First-principles data

Formula & Space group & Case & Functional & Electronic heat capacity coefficient [mJ/(mol K²)] \\
\hline
lanthanum chromium phosphide LaCr$_{2}$P$_{2}$ & I4/mmm & (101) surface, d$_{slab}$ = 3.6 Å & PBEsol+DMFT & 23.510 \\